Computed values

crystal; space group; system; theory; remark; result
tetragonal intermetallic Hf3VCo4; P4/mmm; under biaxial strain of -1% in the (001) plane; r²SCAN; -; "electronic density of states near the Fermi level (within about 0.2 eV) 0.424 states/eV per atom; spin polarization near the Fermi level 66.03 %; largest local spin magnetic moment μ_spin 1.441 μB"
Y2Be2[B2O6(OH)](OH)3; P21; -; r²SCAN; -; "density 3.90 g cm⁻³; formation energy with respect to competing phases 38 meV atom⁻¹; crystal binding energy relative to isolated atoms 5.86 eV atom⁻¹"
rhombohedral CaSnC2O6; R-3; -; r²SCAN; -; net magnetization 0.0 μB per atom
hexagonal barium copper silicide BaCu2Si; P63/mmc; -; OFR2; -; calculated band gap 0.0 eV
monoclinic S2I2O11; P21/c; native oxygen interstitial; r2SCAN+rVV10 with HSE06 band edges; -; "ZPL (e⁻ capture at q = -1) 2.18 eV; structural relaxation energy after a defect of charge -1 captures an electron 1.67 eV; mean phonon energy ħω for electron capture at q = -1 77 meV; classical barrier height Eb for radiationless electron capture at defect charge -1 0.04 eV"
tetragonal cesium yttrium fluoride Cs3YF6 (112) surface; I4/mmm; outermost layer F, subsurface 2 F, from the bulk band edges; r²SCAN; -; E_vac − E_VBM 7.3 eV
orthorhombic intermetallic YPdIn4; Cmcm; -; r²SCAN; -; resistivity–mean free path product along the worst axis 38.4 ×10⁻¹⁶ Ω m²
triclinic calcium gold fluoride CaAuF6; P-1; -; r²SCAN; -; "Ca-site Vzz 0.80 ×10²¹ V/m²; Ca-site field-gradient asymmetry parameter 0.62; magnitude of CQ(Ca) 0.792 MHz; highest ν_NQR(Ca) 0.163 MHz"
rhombohedral lithium thallium lead chloride LiTlPb2Cl6; R3; -; r2SCAN+rVV10; -; "average Bader volume of Li 4.0 Å^3; average Bader volume of Tl 31.9 Å^3; average Bader volume of Pb 24.6 Å^3; average Bader volume of Cl 33.7 Å^3"
cubic intermetallic Co3Ni; Pm-3m; -; r²SCAN; -; net magnetization 1.6 μB per atom
ZrMo2B4; Immm; -; SevenNet-0 (machine-learned potential); without LO-TO splitting; highest optical phonon frequency at Γ 615 cm^-1
Y2BiTeO8; Cmmm; -; r²SCAN; -; "partial DOS of Y 4d states at EF per eV and Y atom 0.042; partial DOS of Bi 6s states at EF per eV and Bi atom 0.39; partial DOS of Bi 6p states at EF per eV and Bi atom 0.010; partial DOS of Te 5s states at EF per eV and Te atom 0.009; partial DOS of Te 5p states at EF per eV and Te atom 0.002; partial DOS of O 2p states at EF per eV and O atom 0.13"
orthorhombic La2OS2; Cmc21; -; r²SCAN; -; "ΔE_hull 29 meV atom⁻¹; crystal binding energy relative to isolated atoms 6.29 eV atom⁻¹; density 5.13 g cm⁻³"
Ra2ReF8; C2/m; -; r²SCAN; -; "ΔE_hull 53 meV atom⁻¹; crystal binding energy relative to isolated atoms 4.90 eV atom⁻¹; density 6.09 g cm⁻³; E_form (SOC) -3.305 eV atom⁻¹"
rhombohedral Th3Sb3As; R3c; -; r2SCAN+rVV10; -; "density 9.39 g cm⁻³; formation energy with respect to competing phases 22 meV atom⁻¹; crystal binding energy relative to isolated atoms 5.52 eV atom⁻¹"
trigonal tin magnesium telluride SnMgTe2; P3m1; -; r2SCAN+rVV10; -; frequency of the lowest Γ-point optical mode (negative values denote imaginary frequencies) 22.09 cm^-1
monoclinic ordered PbSn0.5Ge0.5Te2; Cm; -; HSE; -; cell volume per atom 33 Å^3/atom
H4MgCdO4; P1; -; GGA-PBEsol; -; static dielectric constant κ 8
monoclinic lithium zirconium oxide Li6Zr2O7; C2/c; -; r²SCAN; -; "elastic constant C11 227 GPa; elastic constant C12 71.2 GPa; elastic constant C13 60.8 GPa; elastic constant C22 224 GPa; elastic constant C23 61.1 GPa; elastic constant C33 220 GPa"
monoclinic HfO2; P21/c; N on O's site next to Sr on Hf's site; r²SCAN; -; "metastable (+2/+1) level relative to the valence band maximum 1.31 eV; metastable (−1/−2) level relative to the valence band maximum 1.85 eV; metastable (−2/−3) level relative to the valence band maximum 1.85 eV"
tetragonal intermetallic Mg5Au4In; P4/mmm; -; r²SCAN; -; "n(Au 5d) per atom summed over filled states 9.8; centre of gravity of the occupied Au 5d states with respect to the Fermi energy -5.12 eV; n(In 5s) per atom summed over filled states 1.5; centre of gravity of the occupied In 5s states with respect to the Fermi energy -5.44 eV; n(In 5p) per atom summed over filled states 2.8; centre of gravity of the occupied In 5p states with respect to the Fermi energy -2.99 eV"
monoclinic intermetallic MnFePt3; C2/c; -; r²SCAN; -; "partial DOS of Mn 3d states at EF per eV and Mn atom 0.19; partial DOS of Fe 3d states at EF per eV and Fe atom 0.68; partial DOS of Pt 5d states at EF per eV and Pt atom 0.40"
AuIn2Te; Pmn21; -; HSE; -; calculated band gap 0.0 eV
tetragonal intermetallic Zr2Pt2GaBi; I-42d; oxygen substituting for bismuth; r2SCAN with HSE06 band edges; -; "(0/−1) level relative to the valence band maximum 0.32 eV; (0/−1) level's depth below the conduction band minimum 0.93 eV"